Computed values

Q: What does r2SCAN+U+rVV10 give for BrCl5MnRb2 (I4mm, tetragonal)?
A: The net magnetic moment μ is 0.00 μ_B/atom.

Task: estimate the DFT (r2SCAN) result for LaMg4Pt2Sr (Amm2, orthorhombic).
Answer: interband ε2 at 3 eV 8.8 and interband ε2 at 5 eV 4.1

Task: estimate the PBEsol+DMFT result for TiNiCuAl (F-43m) (at 8 GPa).
Answer: highest long-lived on-site d-electron moment in the paramagnetic (PM) phase 0.087 Bohr magnetons, largest instantaneous d-shell magnetic moment 1.632 Bohr magnetons and m*/m_band 1.177

Q: What does r2SCAN+rVV10 give for Ag3Cl8Pt (C222, orthorhombic)?
A: The number of electrons in occupied 4d states per Ag atom is 9.8, the Ag 4d-band center vs. EF (occupied states) is -2.50 eV, the number of electrons in occupied 5d states per Pt atom is 8.0, the Pt 5d-band center vs. EF (occupied states) is -4.61 eV, the number of electrons in occupied 3p states per Cl atom is 5.4 and the Cl 3p-band center vs. EF (occupied states) is -3.06 eV.

Task: estimate the r2SCAN+rVV10 result for the monoclinic BiVO4(010)/cubic C(100) interface.
Answer: interfacial work of separation 2.59 J/m^2, minimum interfacial distance 1.39 Å and interface dipole barrier -0.692 eV

Q: What does hybrid DFT (HSE06) give for AsCs3Te3 (P21/m, monoclinic)?
A: The computed direct band gap is 1.42 eV.

Task: estimate the r2SCAN+SOC result for holes in OsSi2 (C2/m) (remark: The undoped crystal's own electrons and holes change the coefficient by 10 μV/K or more up to 10²⁰ per cm³ at 300 K, up to 10²⁰ at 600 K and up to 10²¹ at 900 K, and the second set's often at heavier doping and lower temperature too. Those values hang on the overlap, and on giving electrons and holes the same relaxation time. HSE06 gives these bands a gap of 0.24 eV).
Answer: thermoelectric power (TEP) at 900 K with doping of 1e+18 per cubic centimetre 39 μV K⁻¹, thermoelectric power (TEP) at 900 K with doping of 1e+19 per cubic centimetre 40 μV K⁻¹, thermoelectric power (TEP) at 900 K with doping of 1e+20 per cubic centimetre 52 μV K⁻¹ and thermoelectric power (TEP) at 900 K with doping of 1e+21 per cubic centimetre 83 μV K⁻¹

Q: What does DFT (r2SCAN) give for the (110) surface of MgB4O7 (Cmcm) (ending in BO over 3 O)?
A: The shift of the outer O atoms toward the vacuum, relative to the slab midplane is -0.03 Å and the shift of the outer B atoms toward the vacuum, relative to the slab midplane is -0.34 Å.

Task: estimate the DFT (r2SCAN) result for D-type holmium sesquisulfide.
Answer: ⟨V_Bader⟩(Ho) 15.4 Å³ and ⟨V_Bader⟩(S) 28.8 Å³

Q: What does DFT (LDA) give for potassium hexafluororuthenate(V) (R-3, rhombohedral)?
A: The computed energy band gap is 1.10 eV.

Task: estimate the r2SCAN+rVV10 result for the HgCdTe2(100) [zincblende (110)]/Pb2O3(100) interface.
Answer: interfacial work of separation 0.32 J/m^2, minimum interfacial distance 2.27 Å and interface dipole barrier 0.79 eV

Task: estimate the DFT (r2SCAN) result for AgLi3Pu2Se6 (C2/m, monoclinic).
Answer: computed direct band gap 0.35 eV

Q: What does r2SCAN+rVV10 give for AgIn4AlTe8 (P-42m) (at 600 K)?
A: The lattice thermal conductivity is 0.81 W m-1 K-1, the monoisotopic lattice thermal conductivity is 0.81 W m-1 K-1, the lattice thermal conductivity κL for 100 nm grains is 0.63 W m-1 K-1, the phononic thermal diffusivity is 0.67 mm²/s, the heat capacity at constant volume (Cv) is 1.20 MJ/(m³ K) and the heat-capacity-weighted anharmonic linewidth (% of frequency) is 4.6.

Task: estimate the DFT (r2SCAN) result for Ni5VZn4 (P4/mmm, tetragonal).
Answer: modulus of rigidity 74.8 GPa, Young's modulus of elasticity 197 GPa, Poisson's coefficient ν 0.32, crystallographic density Dx 8.69 g/cm³, bulk modulus under hydrostatic loading 180 GPa and universal anisotropy factor AU 1.6

Task: estimate the DFT (r2SCAN) result for DyAlB4 (P6/mmm).
Answer: modulus of rigidity 105 GPa and Young's modulus of elasticity 265 GPa

Task: estimate the DFT (r2SCAN) result for CoPtPdNi (P2/m).
Answer: crystallographic density Dx 13.10 g/cm³, avg. NN distance rNN 2.601 Å, unit-cell parameter a 4.532 Å, unit-cell edge length b 2.685 Å, cell parameter along the c axis 4.689 Å and conventional unit-cell parameter β 111.3 °

Task: estimate the r2SCAN+U result for Fe4Ti2O9 (Cc).
Answer: V/N 10.4 Å³ per atom

Task: estimate the DFT (r2SCAN) result for B3F12La (P63/m, hexagonal).
Answer: phonon cutoff frequency 1331 cm-1, centroid of the phonon DOS 438 cm-1, Debye temperature from the mean phonon frequency 840 K, largest phonon band gap 217 cm-1, E_ZPE 81.4 meV/atom and constant-volume specific heat capacity at 298 K 0.692 J g⁻¹ K⁻¹

Task: estimate the hybrid DFT (HSE06) result for a neutral Sc vacancy in IrRh6Sc (Fm-3m, cubic) (calculated in a cell of 32 atoms).
Answer: density of states N(E) averaged over approximately EF ± 0.4 eV 0.664 states/eV per atom

Task: estimate the DFT (r2SCAN) result for Au3Co2Ti3 (P-62m, hexagonal).
Answer: V/N 15.1 Å³ per atom

Q: What does hybrid DFT (HSE06) give for Mo6N (P-31m)?
A: The density of states N(E) averaged over approximately EF ± 0.2 eV is 0.607 states/eV per atom.

Task: estimate the DFT (r2SCAN) result for Ta3FeN (Cmcm).
Answer: net magnetic moment μ 0.00 μ_B/atom

Q: What does DFT (r2SCAN) give for Ag2Au9Zn4 (P-3m1, trigonal)?
A: The ⟨V_Bader⟩(Ag) is 17.5 Å³, the ⟨V_Bader⟩(Au) is 19.9 Å³ and the ⟨V_Bader⟩(Zn) is 12.2 Å³.

Q: What does DFT (r2SCAN) give for Cl6IRb (C2/c, monoclinic)?
A: The r2SCAN gap without SOC is 2.39 eV.

Task: estimate the DFT (r2SCAN) result for the (100) surface plane of EuInPt4 (F-43m, cubic) (terminated by half a plane of In, with 2 Pt beneath).
Answer: site-projected magnetic moment of the outermost Eu atoms 6.66 Bohr magnetons

Q: What does DFT (r2SCAN) give for ordered MnAl0.5In0.5 (P4/mmm, tetragonal)?
A: The density of states N(E) averaged over approximately EF ± 0.2 eV is 0.564 states/eV per atom, the average Fermi velocity is 4.544 10⁵ m/s, the spin polarization near the Fermi level is -45.20 % and the highest spin moment of any atom is 3.228 Bohr magnetons.

Q: What does DFT (PBEsol) give for ordered CdS0.8Se0.2 (R3m, rhombohedral) (4 GPa) (remark: without LO-TO splitting)?
A: The highest phonon wavenumber at q = 0 (without LO–TO splitting) is 317 cm-1.

Q: What does DFT (r2SCAN) give for InNb8 (I4/mmm, tetragonal)?
A: The V/N is 18.5 Å³ per atom.

Q: What does DFT (r2SCAN) give for Ca2Ga2Rh5Sb (P4/mbm, tetragonal)?
A: The ρλ product along the least favorable axis is 39.9 ×10⁻¹⁶ Ω m².

Q: What does hybrid DFT (HSE06) give for the (100) surface plane of lanthanum diantimonide (P4/nmm, tetragonal) (4.5-Å-thick slab) (remark: doubtful)?
A: The density of states N(E) averaged over approximately EF ± 0.2 eV is 0.326 states/eV per atom.

Q: What does DFT (r2SCAN) give for Cu2HgSe2SnTe2 (C2, monoclinic)?
A: The unit-cell parameter a is 13.32 Å, the unit-cell edge length b is 6.064 Å, the cell parameter along the c axis is 6.054 Å, the crystallographic density Dx is 6.515 g/cm³, the avg. NN distance rNN is 2.522 Å and the conventional unit-cell parameter β is 116.4 °.

Task: estimate the PET-OMat-S (machine-learned potential) result for TiZr5 (C2/m).
Answer: lowest optical phonon frequency at Γ (imaginary shown as negative) -56.43 cm-1